At the DFT-r2SCAN level, Ca₃Zn₆Ga₅ (#59) shows an energy above hull of 38 meV/atom, a cohesive energy of 2.47 eV/atom, a states at Fermi level of 0.27 per eV per atom, an unenhanced Sommerfeld coefficient of 9.0 mJ/(mol K²) and a density of 5.54 g/cm³. According to DFT-r2SCAN, SrRhPdSi₂ (#119) has an energy above hull of 45 meV/atom, a cohesive energy of 4.96 eV/atom, a states at Fermi level of 0.58 per eV per atom, an unenhanced Sommerfeld coefficient of 6.85 mJ/(mol K²) and a density of 6.48 g/cm³. At the DFT-r2SCAN level, La₂TiRh₃P₄ (#115) shows an energy above hull of 88 meV/atom, a cohesive energy of 5.51 eV/atom, a states at Fermi level of 0.20 per eV per atom, an unenhanced Sommerfeld coefficient of 4.7 mJ/(mol K²) and a density of 7.19 g/cm³. According to PBEsol+DMFT, NiZn₂O₄ (#74) (-2.25% (010) biaxial strain) has an electronic heat capacity coefficient γ of 14.294 mJ/(mol K²). At the PBEsol+DMFT level, Rh₃Li₂ (#166) (fixed Rh₃Ni₂ cell) shows an electronic heat capacity coefficient γ of 9.245 mJ/(mol K²). According to DFT-r2SCAN, Y₂Pd₅Au (#139) has an energy above hull of 7 meV/atom, a cohesive energy of 4.92 eV/atom, a states at Fermi level of 0.18 per eV per atom, an unenhanced Sommerfeld coefficient of 3.36 mJ/(mol K²), a density of 10.79 g/cm³ and a formation energy with spin-orbit coupling of -0.900 eV/atom. According to DFT-r2SCAN, Y₂ZnSnGe (#59) has an energy above hull of 64 meV/atom, a cohesive energy of 4.11 eV/atom, a states at Fermi level of 0.24 per eV per atom, an unenhanced Sommerfeld coefficient of 2.85 mJ/(mol K²), a density of 5.92 g/cm³ and a formation energy with spin-orbit coupling of -0.744 eV/atom. At the PBEsol+DMFT level, L12 VPt₃ (P = 3 GPa) shows an electronic heat capacity coefficient γ of 39.132 mJ/(mol K²). According to harmonic phonons in HSE06 (as a correction to r2SCAN's), InAl(BO3)2 (R-3) has a vibrational entropy at 298 K by HSE06 of 121 J/(mol K), a harmonic heat capacity at 298 K by HSE06 of 148 J/(mol K), a ratio of the lowest phonon gap's upper edge to its lower (1 if there is no gap) by HSE06 of 1.14, a highest phonon at Γ without the LO shift by HSE06 of 1277 cm⁻¹, a most imaginary phonon (negative, or 0 if there is none) by HSE06 of 0 cm⁻¹ and a lowest optical phonon at Γ (negative if imaginary) by HSE06 of 199 cm⁻¹. According to PBEsol+DMFT, MnFe (#164) has an electronic heat capacity coefficient γ of 9.532 mJ/(mol K²). At the PBEsol+DMFT level, a (110) slab of TaNiAl₂ (#123) (4.0 Å slab) shows an electronic heat capacity coefficient γ of 3.068 mJ/(mol K²). At the DFT-r2SCAN level, Mg₂Ag₃ (#43) shows an energy above hull of 24 meV/atom, a cohesive energy of 2.56 eV/atom, a states at Fermi level of 0.26 per eV per atom, an unenhanced Sommerfeld coefficient of 3.10 mJ/(mol K²) and a density of 6.92 g/cm³. At the PET-OMAD-S (machine-learned potential) level, Hf₄CN₃ (#47) shows a lowest optical phonon at the zone centre (negative if imaginary) of 114.7 cm⁻¹, a mean linear thermal expansion coefficient at 300 K of 6.170 10⁻⁶/K, a mean Grüneisen parameter at 300 K of 1.721, a heat capacity at constant pressure at 300 K of 156.16 J/(mol K) and an entropy at 298.15 K of 171.20 J/(mol K). According to DFT-r2SCAN, ScAlCO (#186) has a vibrational entropy (50 K) of 0.8 J/(mol K), a vibrational entropy (100 K) of 7.6 J/(mol K), a vibrational entropy (200 K) of 31.6 J/(mol K), a vibrational entropy (298 K) of 56.0 J/(mol K), a vibrational entropy (600 K) of 113.2 J/(mol K) and a vibrational entropy (1000 K) of 161.2 J/(mol K). According to PBEsol+DMFT, Hf₃Ru₂Ga (#123) has an electronic heat capacity coefficient γ of 8.574 mJ/(mol K²). According to PBEsol+DMFT, Co3CuAl2 (P4mm) has an electronic heat capacity coefficient γ of 45.864 mJ/(mol K²). According to PET-MAD, harmonic, on a structure that the potential relaxed and DFT didn't, Sc2GaTiO6 (R-3) has a ratio of the lowest phonon gap's upper edge to its lower (1 if there is no gap) by a learned potential of 1.02, a zero-point energy by a learned potential of 69.1 meV per atom and a vibrational entropy at 298 K by a learned potential of 169 J/(mol K). According to DFT-r2SCAN, La₈Zn₂Si (#12) has an energy above hull of 50 meV/atom, a cohesive energy of 3.80 eV/atom, a states at Fermi level of 0.97 per eV per atom, an unenhanced Sommerfeld coefficient of 25.1 mJ/(mol K²) and a density of 6.25 g/cm³. According to PBEsol+DMFT, WC-type MoN (#187) has an electronic heat capacity coefficient γ of 3.034 mJ/(mol K²). At the DFT-r2SCAN level, Ca₂Pd₃O₈ (#12) shows an isochoric heat capacity (50 K) of 26 J/(mol K), an isochoric heat capacity (100 K) of 83 J/(mol K), an isochoric heat capacity (200 K) of 185 J/(mol K), an isochoric heat capacity (298 K) of 242 J/(mol K), an isochoric heat capacity (600 K) of 299 J/(mol K) and an isochoric heat capacity (1000 K) of 315 J/(mol K). According to DFT-r2SCAN, Sc₄BBr₂Cl₃ (#12) has an energy above hull of 5 meV/atom, a cohesive energy of 4.65 eV/atom, a states at Fermi level of 0.40 per eV per atom, an unenhanced Sommerfeld coefficient of 9.4 mJ/(mol K²) and a density of 3.48 g/cm³. At the DFT-r2SCAN level, ScCuBi₂ (#129) shows an energy above hull of 162 meV/atom, a cohesive energy of 3.39 eV/atom, a states at Fermi level of 0.32 per eV per atom, an unenhanced Sommerfeld coefficient of 3.04 mJ/(mol K²), a density of 9.53 g/cm³ and a formation energy with spin-orbit coupling of -0.227 eV/atom. At the DFT-r2SCAN level, Y₂RhAl₃ (#194) shows an energy above hull of 0.0 meV/atom, a cohesive energy of 4.86 eV/atom, a states at Fermi level of 0.54 per eV per atom, an unenhanced Sommerfeld coefficient of 7.62 mJ/(mol K²) and a density of 5.21 g/cm³. At the DFT-r2SCAN level, NbO(PO₄) (#33) shows an isochoric heat capacity (50 K) of 17.5 J/(mol K), an isochoric heat capacity (100 K) of 46.9 J/(mol K), an isochoric heat capacity (200 K) of 91.0 J/(mol K), an isochoric heat capacity (298 K) of 116.2 J/(mol K), an isochoric heat capacity (600 K) of 151.9 J/(mol K) and an isochoric heat capacity (1000 K) of 165.2 J/(mol K).